Computed values

the RPA on formation and cohesion (on r2SCAN's orbitals) predicts that MnAl2O4 spinel (space group Fd-3m) has a RPA atomization energy per atom of 5.70 eV/atom. the RPA on formation and cohesion (on r2SCAN's orbitals) gives triclinic (C4H4N2)(C2I2) (space group P-1) a RPA atomization energy per atom of 4.24 eV/atom and a formation energy E_f at the RPA level of 0.32 eV/atom. the RPA on formation and cohesion (on r2SCAN's orbitals) predicts that tetragonal ordered CaTe0.2S0.8 (space group I4/mmm) has a RPA atomization energy per atom of 4.37 eV/atom and a formation energy E_f at the RPA level of -2.27 eV/atom. the RPA on formation and cohesion (on r2SCAN's orbitals) gives BaCa2Sb2 (space group P-3m1) a RPA atomization energy per atom of 3.30 eV/atom and a formation energy E_f at the RPA level of -1.23 eV/atom. the RPA on formation and cohesion (on r2SCAN's orbitals) gives hexagonal NbLiO2 (space group P6_3/mmc) a RPA atomization energy per atom of 5.90 eV/atom and a formation energy E_f at the RPA level of -2.572 eV/atom. the RPA on formation and cohesion (on r2SCAN's orbitals) gives rhombohedral Mo6CaSe8 (space group R-3) a RPA atomization energy per atom of 4.70 eV/atom and a formation energy E_f at the RPA level of -0.793 eV/atom.